[r2SCAN] MnFe2N in C2221: magnetic moment per formula unit = 0.00 μB
[r²SCAN+rVV10] Bi2GeTeO8 in P-1: magnetic moment = 0.00 μB per formula unit